Calculated properties

Ta2Nb5Co6 [R-3m] was studied in r2SCAN meta-GGA, where its resistivity × MFP, worst axis equals 23.4 ×10⁻¹⁶ Ω m². Within r2SCAN meta-GGA, Zr2RuIn [P2/m] is found to have a resistivity × MFP, worst axis of 23.3 ×10⁻¹⁶ Ω m². orthorhombic LaNi4Pd [Cmmm] was studied in r2SCAN meta-GGA, where its resistivity × MFP, worst axis equals 17.2 ×10⁻¹⁶ Ω m² and its current spin polarisation P equals 11 %. tetragonal CuGaAl4 [I41/amd] was studied in r2SCAN meta-GGA, where its resistivity × MFP, worst axis equals 16.1 ×10⁻¹⁶ Ω m². Sr2Au3Al4Sb [P-4m2] was studied in r2SCAN meta-GGA, where its resistivity × MFP, worst axis equals 46.1 ×10⁻¹⁶ Ω m². Within r2SCAN meta-GGA, Ca2YS3 [Immm] is found to have a resistivity × MFP, worst axis of 24.9 ×10⁻¹⁶ Ω m². monoclinic Ce2NbReN6 [P21/c] was studied in r2SCAN meta-GGA, where its resistivity × MFP, worst axis equals 23.1 ×10⁻¹⁶ Ω m². tetragonal Sr2MgCu4Ga3 [P-4m2] was studied in r2SCAN meta-GGA, where its resistivity × MFP, worst axis equals 22.3 ×10⁻¹⁶ Ω m². Within r2SCAN meta-GGA, tetragonal TiNbC2 [P4/mmm] is found to have a resistivity × MFP, worst axis of 9.94 ×10⁻¹⁶ Ω m². Within r2SCAN meta-GGA, rhombohedral Ca3NiCu8 [R-3m] is found to have a resistivity × MFP, worst axis of 14.8 ×10⁻¹⁶ Ω m². Within r2SCAN meta-GGA, trigonal Zr6ON [P-31c] is found to have a resistivity × MFP, worst axis of 32.5 ×10⁻¹⁶ Ω m². tetragonal ScHfAl [I4mm] was studied in r2SCAN meta-GGA, where its resistivity × MFP, worst axis equals 23.2 ×10⁻¹⁶ Ω m². Within r2SCAN meta-GGA, hexagonal HfTa2 [P63/mmc] is found to have a resistivity × MFP, worst axis of 15.8 ×10⁻¹⁶ Ω m². tetragonal Ba2ZnAl7 [P-4m2] was studied in r2SCAN meta-GGA, where its resistivity × MFP, worst axis equals 76.0 ×10⁻¹⁶ Ω m². Within r2SCAN meta-GGA, SrPd6As2 [P4/mmm] is found to have a resistivity × MFP, worst axis of 14.7 ×10⁻¹⁶ Ω m². Ti3Cu2 [I4/mmm] was studied in r2SCAN meta-GGA, where its resistivity × MFP, worst axis equals 17.0 ×10⁻¹⁶ Ω m². orthorhombic CaLaPd2Al4 [Amm2] was studied in r2SCAN meta-GGA, where its resistivity × MFP, worst axis equals 22.5 ×10⁻¹⁶ Ω m². Y2B5 [P21/c] was studied in r2SCAN meta-GGA, where its resistivity × MFP, worst axis equals 48.3 ×10⁻¹⁶ Ω m². Within r2SCAN meta-GGA, orthorhombic Mn5B6 [Cmmm] is found to have a resistivity × MFP, worst axis of 26.5 ×10⁻¹⁶ Ω m² and a current spin polarisation P of 40 %. Within r2SCAN meta-GGA, orthorhombic ScPdCu [Cmcm] is found to have a resistivity × MFP, worst axis of 13.5 ×10⁻¹⁶ Ω m². Within r2SCAN meta-GGA, monoclinic Y4RuRh [C2/c] is found to have a resistivity × MFP, worst axis of 57.3 ×10⁻¹⁶ Ω m². hexagonal ordered Hf0.5Zr0.5Pd2In [P-6m2] was studied in r2SCAN meta-GGA, where its resistivity × MFP, worst axis equals 15.2 ×10⁻¹⁶ Ω m². monoclinic Ti2Nb [P21/m] was studied in r2SCAN meta-GGA, where its resistivity × MFP, worst axis equals 24.5 ×10⁻¹⁶ Ω m² and its current spin polarisation P equals 2 %. orthorhombic Ca3AgIn [Cmcm] was studied in r2SCAN meta-GGA, where its resistivity × MFP, worst axis equals 23.8 ×10⁻¹⁶ Ω m².